At the DFT-r2SCAN level, Sc5AsSe5 in C2/m shows a density of electronic states g(E) within roughly 0.4 eV on either side of the Fermi level of 0.335 states/eV per atom.
According to optB86b-vdW, TiPtSe3Te in P3m1 has a density of electronic states g(E) within roughly 0.4 eV on either side of the Fermi level of 0.489 states/eV per atom.
According to TM, Fe_Ti (8-fold site) in Ti5Ge3 in P63/mcm (substitution level 1/20) has a density of electronic states g(E) within roughly 0.4 eV on either side of the Fermi level of 0.742 states/eV per atom, a spin polarisation near the Fermi level of 0.72 % and a maximum spin magnetic moment on a single atom of 2.121 μB.
At the DFT-PBEsol level, CrIr2 in I4/mmm (on the lattice of CrPt2) shows a density of electronic states g(E) within roughly 0.4 eV on either side of the Fermi level of 1.104 states/eV per atom, a maximum spin magnetic moment on a single atom of 1.111 μB, an E_MAE (easy axis > 0) of 0.059 meV/atom, a uniaxial magnetocrystalline anisotropy constant Ku (positive for easy axis) of 0.680 MJ/m³ and an orbital part of the moment on the most strongly magnetic element of 0.040 μB.
According to DFT-PBEsol, a SrPdSb(11-20) slab in P63/mmc (6.7 Å thick film) has a density of electronic states g(E) within roughly 0.4 eV on either side of the Fermi level of 0.941 states/eV per atom.
According to DFT-HSE06, Ca5Ge3 in I4/mcm has a density of electronic states g(E) within roughly 0.4 eV on either side of the Fermi level of 0.394 states/eV per atom.